crystal	symmetry	case	functional	remark	result
MgCo6P4	P-6m2	-	r²SCAN	-	single-axis rms displacement u_rms (Mg, 298 K) 0.086 angstrom; single-axis rms displacement u_rms (Co, 298 K) 0.062 angstrom; single-axis rms displacement u_rms (P, 298 K) 0.060 angstrom
TiTe on Si(110)	-	-	r²SCAN with HSE06 band edges	this method failed its lab check	barrier height Φ_Bn 0.39 eV; barrier height Φ_Bp 0.73 eV
tetragonal Eu2LiH4	I4/mmm, tetragonal	-	r²SCAN	-	bare Drude plasma energy 1.79 eV; lowest plasmon frequency 9.83 eV; α_s (opaque sample) 72 %; fraction of daylight transmitted by a 10-nm-thick film 56 %; hyperbolic spectral bandwidth Δ(ħω) 0.00 eV; absorptive part ε_2 of the interband dielectric function averaged from 800 to 2500 nm 5.9
MoNi9As2	P4/mmm	+2.4% biaxial strain in the (110) plane	r²SCAN	-	unit-cell edge length a 3.565 angstrom; cell parameter along the c axis 11.08 angstrom; density ρ 9.134 g cm⁻³; mean nearest-neighbour distance 2.466 angstrom; shortest Ni–neighbor distance in the first coordination shell 2.466 angstrom; longest center-to-vertex distance in the Ni coordination polyhedron 2.646 angstrom
tetragonal PdB2O4	I-42d, tetragonal	S-for-O substitution, 16e site (0.07, 0.66, 0.25)	r²SCAN with HSE06 band edges	-	(+/0) donor level above the valence band 1.04 eV; (+/0) donor level below the conduction band 1.88 eV
monoclinic InSb2Se	C2/m, monoclinic	-	r²SCAN+rVV10	-	average volume per atom 31.2 Å^3/atom
monoclinic ZnCaGe2O6	C2/c, monoclinic	temperature: 300 K	r²SCAN	-	cutoff frequency for 50% of the phonon heat transport in 100 nm grains 73 cm⁻¹; cutoff frequency for 90% of the phonon heat transport in 100 nm grains 202 cm⁻¹
orthorhombic FrO8	Immm, orthorhombic	-	r²SCAN	-	E above hull 0.0 meV atom⁻¹; density ρ 3.87 g cm⁻³; DFT+SOC formation energy -0.337 eV atom⁻¹
tetragonal Al2TaHf	P4/mmm, tetragonal	-	r²SCAN	-	principal component of the electric field gradient at the hafnium site 14.8 ×10²¹ V/m²; EFG asymmetry (Hf) 0.00; magnitude of C_Q(Hf) 1207 MHz; highest pure quadrupole resonance frequency of hafnium 259 MHz; principal component of the electric field gradient at the tantalum site 14.0 ×10²¹ V/m²; EFG asymmetry (Ta) 0.00
MnTiO3	Pnma	(001) surface, 10.2 Å film	HSE06	not the ground state	surface ionization potential 6.24 eV
ScNi2B2C	I4/mmm	(100) surface, 6.7 Å film	vdW-DF3-opt2	-	density of electronic states g(E) within roughly 0.2 eV on either side of the Fermi level 0.574 states/eV per atom
K3Np2PuSe6	C2/m	-	r²SCAN+rVV10	-	average net Bader charge per K atom 0.80 e; average net Bader charge per Np atom 1.80 e; average net Bader charge per Pu atom 1.72 e; average net Bader charge per Se atom -1.29 e
orthorhombic InSbTe	Pnma, orthorhombic	temperature: 600, bands: hse06, carriers: electrons, doping: 19	perturbation theory (r²SCAN)	-	electronic dielectric constant supplied to AMSET 11.8
hexagonal ScLaO3	P-6m2, hexagonal	(11-20) slab, thickness t = 8.9 Å	mBEEF	-	E_vac − E_CBM 4.11 eV
B2 ZnNd	-	-	r²SCAN	-	Re(ε) at 633 nm -2.3; ε″(633 nm) 20
monoclinic CaP2	P21/c, monoclinic	-	r²SCAN	-	ratio of bulk modulus to shear modulus 1.33; speed of sound (longitudinal) 5.30 km s⁻¹; transverse sound velocity 3.25 km s⁻¹; average sound speed v_avg 3.58 km s⁻¹; Debye temperature 381 K; κ_ph,min 0.83 W m⁻¹ K⁻¹